Calculated properties

When Co₃Ni₄Rh₂ [C2/m] is calculated with r²SCAN, the principal EFG component V_zz at the Rh site is -1.57 ×10²¹ V/m² and the electric field gradient asymmetry η at the rhodium nucleus is 0.48.
We ran r2SCAN+rVV10 on AuS₃O₉F₃ [P2₁/c] and found that its S–O nearest-neighbor distance is 1.41 angstrom, its S–F nearest-neighbor distance is 1.53 angstrom and its Au–O nearest-neighbor distance is 1.98 angstrom.